First-principles data

PtFeCo₃Ni₃ (space group No. 99) by PET-OMat-S (machine-learned potential) => unit-cell volume 92.80 Å³, number of formula units Z 1, volume per atom 11.60 Å³